Computed values

Q: What does DFT-r2SCAN give for the (311) surface of Sr2ZrSiO6 in Fm-3m?
A: The specific surface energy is 1.3 J m-2.

Q: What does DFT-r2SCAN give for the Ba<sub>15</sub>GdMnSc<sub>15</sub>O<sub>40</sub>(-111) surface in P1, #1?
A: The specific surface energy is 1.0 J m-2.

Q: What does DFT-r2SCAN give for the NiAs-type TiSb(10-10) surface in P6<sub>3</sub>/mmc, #194 (Sb-terminated, with 2 Ti beneath)?
A: The specific surface energy is 1.1 J m-2.

Task: estimate the DFT-r2SCAN result for the Zr<sub>5</sub>BN<sub>4</sub>(310) surface in I4/m, #87 (Zr<sub>5</sub>BN<sub>4</sub>-terminated, with Zr<sub>5</sub>BN<sub>4</sub> beneath).
Answer: specific surface energy 1.6 J m-2

Task: estimate the DFT-HSE06 result for the B<sub>2</sub>PSb(11-20) surface in R3m, #160 (5.2 Å thin film) (remark: doubtful: it includes the strain energy of another functional's geometry).
Answer: specific surface energy 1.3 J m-2

Task: estimate the DFT-r2SCAN result for the YCo<sub>4</sub>B<sub>2</sub>C(111) surface in Cmmm, #65.
Answer: specific surface energy 1.9 J m-2

Task: estimate the r²SCAN+rVV10 result for the K<sub>2</sub>SnSe<sub>3</sub>(100) surface in P-1, #2.
Answer: specific surface energy 0.2 J m-2

Q: What does DFT-PBEsol give for the Hf<sub>4</sub>NiGe<sub>4</sub>(010) surface in Pnma, #62 (NSP calculation)?
A: The specific surface energy is 1.8 J m-2.

Q: What does PET-OMat-S+D3(BJ) (machine-learned potential) give for the (100) surface of HgZnTe2 in Pna21 (3.8 Å film)?
A: The specific surface energy is 0.3 J m-2.

Q: What does DFT-PBEsol give for the Nb<sub>6</sub>Mo<sub>5</sub>Al(001) surface in Immm, #71 (20.3 Å thin film)?
A: The specific surface energy is 2.9 J m-2.

Q: What does PET-OMat-S (machine-learned potential) give for the TiRuPtAl(110) surface in P4mm, #99 (11.1 Å thin film)?
A: The specific surface energy is 1.5 J m-2.

Q: What does DFT-r2SCAN give for the (010) surface of MgGa2SiN4 in Pmn21?
A: The specific surface energy is 1.9 J m-2.

Q: What does DFT-r2SCAN give for the Sc<sub>3</sub>S<sub>4</sub>(001) surface in C2/m, #12?
A: The specific surface energy is 0.6 J m-2.

Q: What does r²SCAN+rVV10 give for the Ge<sub>2</sub>Te<sub>3</sub>(0001) surface in P-31m, #162?
A: The specific surface energy is 0.2 J m-2.

Q: What does DFT-r2SCAN give for the CO<sub>2</sub>(102) surface in P4<sub>2</sub>/mnm, #136?
A: The specific surface energy is 0.1 J m-2.

Task: estimate the r²SCAN+rVV10 result for the (001) surface of Ba5Pd4Cu4 in Pmma.
Answer: specific surface energy 0.4 J m-2

Q: What does r²SCAN+rVV10 give for the Rb<sub>3</sub>BiSe<sub>3</sub>(110) surface in P2<sub>1</sub>3, #198 (Se-terminated, with Rb beneath)?
A: The specific surface energy is 0.3 J m-2.

Q: What does DFT-r2SCAN give for the Co<sub>5</sub>Al<sub>6</sub>(100) surface in Immm, #71 (Co<sub>5</sub>Al<sub>6</sub>-terminated, with Co<sub>5</sub>Al<sub>6</sub> beneath)?
A: The specific surface energy is 2.2 J m-2.

Task: estimate the HSE12s result for the Zr<sub>3</sub>PtCu<sub>2</sub>Al<sub>3</sub>(10-10) surface in P-62m, #189 (17.0 Å thin film) (remark: doubtful: it includes the strain energy of another functional's geometry).
Answer: specific surface energy 2.2 J m-2

Task: estimate the r²SCAN+U result for the MnGeO<sub>4</sub>(010) surface in Pmn2<sub>1</sub>, #31.
Answer: specific surface energy 1.1 J m-2

Q: What does DFT-r2SCAN give for the (100) facet of η-phase (Nb<sub>3</sub>Ni<sub>2</sub>Si) (NSP calculation)?
A: The specific surface energy is 2.8 J m-2.

Q: What does DFT-r2SCAN give for the RbNbTe<sub>2</sub>(0001) surface in P6<sub>3</sub>/mmc, #194 (remark: may be polar)?
A: The specific surface energy is 0.8 J m-2.

Q: What does DFT-r2SCAN give for the BeSiB<sub>2</sub>O<sub>6</sub>(100) surface in Fdd2, #43?
A: The specific surface energy is 1.1 J m-2.

Q: What does DFT-PBEsol give for the Mg<sub>4</sub>RhNi(110) surface in P4/mmm, #123 (11.0 Å thin film)?
A: The specific surface energy is 1.3 J m-2.

Q: What does rev-vdW-DF2 give for the ZrAu<sub>3</sub>(100) surface in Pmmn, #59 (12.0 Å thin film) (remark: doubtful: it includes the strain energy of another functional's geometry)?
A: The specific surface energy is 1.5 J m-2.

Task: estimate the DFT-r2SCAN result for the HgZn<sub>2</sub>S<sub>3</sub>(11-20) surface in P3m1, #156 (3.9 Å thin film).
Answer: specific surface energy 0.3 J m-2

Q: What does PET-OMat-S (machine-learned potential) give for the (10-11) surface of Ta2W3 in R-3m (15.0 Å film)?
A: The specific surface energy is 3.4 J m-2.

Task: estimate the DFT-r2SCAN result for the (010) surface of Ca5Au2Pb4 in Pbam.
Answer: specific surface energy 0.7 J m-2

Q: What does DFT-r2SCAN give for the Ta<sub>5</sub>S<sub>8</sub>(10-10) surface in P6<sub>3</sub>/mmc, #194 (terminated by a half-occupied layer of Ta, with 2 S beneath)?
A: The specific surface energy is 1.1 J m-2.

Q: What does r²SCAN+rVV10 give for the (10-1) surface of C3H6N7NaO2 in C2/c (ending in half a plane of Na over N)?
A: The specific surface energy is 0.3 J m-2.

Q: What does DFT-r2SCAN give for the ordered BeSn<sub>0.875</sub>Ge<sub>0.125</sub>As<sub>1.5</sub>P<sub>0.5</sub>(230) surface in P1, #1 (remark: may be polar)?
A: The specific surface energy is 0.9 J m-2.

Q: What does DFT-r2SCAN give for the Mg<sub>6</sub>Au(110) surface in Cmcm, #63?
A: The specific surface energy is 0.8 J m-2.